First-principles data

At the DFT (r2SCAN) level, Ag4SrAs2 (No. 166) shows a unit-cell volume (hexagonal axes) of 440.6 Å³ and a number of formula units Z of 3. According to DFT (r2SCAN), ReO3 (No. 182) has a unit cell volume (8 atoms) of 90.48 Å³. At the hybrid DFT (HSE06) level, TlGeSbBr6 (No. 149) shows a unit-cell volume of 337.0 Å³ and a number of formula units Z of 1. At the GAM level, Al2RuPt (No. 225) shows a unit cell volume (16 atoms) of 220.8 Å³ and a volume per atom of 13.80 Å³.